According to r2SCAN, Cu4HgSn (space group F-43m) has a root-mean-square Fermi velocity of 9.67 10⁵ m/s, a plasma frequency along a of 6.47 eV, a plasma frequency along b of 6.47 eV and a plasma frequency along c of 6.47 eV. At the r2SCAN level, Pd4GaSn (space group Pnma) shows a root-mean-square Fermi velocity of 6.71 10⁵ m/s, a plasma frequency along a of 4.82 eV, a plasma frequency along b of 5.38 eV and a plasma frequency along c of 4.42 eV.